Ge3SeS5 (R3, No. 146) was studied in rev-vdW-DF2, where its cell volume V (hexagonal axes, 27 atoms) equals 548.3 Å³. BOF (Pmn21, No. 31) was studied in HSE06+D3, where its cell volume V equals 54.36 Å³ and its number of atoms in the cell equals 6. Within LDA, HCoSe2 (Cmcm, No. 63) is found to have a cell volume V (16 atoms) of 252.6 Å³ and a volume per atom of 15.79 Å³. Within r2SCAN, Ge3Te2Se (P3m1, No. 156) is found to have a cell volume V (6 atoms) of 158.9 Å³. Tl2SeBr6 (I4/m, No. 87) was studied in PBEsol, where its cell volume V equals 537.0 Å³, its number of atoms in the cell equals 18 and its volume per atom equals 29.83 Å³. YTiPdCu (F-43m, No. 216) was studied in SevenNet-0 (machine-learned potential), where its cell volume V (16 atoms) equals 294.5 Å³ and its volume per atom equals 18.41 Å³. BAs (P42/mnm, No. 136) was studied in PBEsol, where its cell volume V equals 115.3 Å³ and its number of atoms in the cell equals 8. PtNi2Cu5 (I4/mmm, No. 139) was studied in PBEsol, where its cell volume V (16 atoms) equals 185.1 Å³ and its volume per atom equals 11.57 Å³.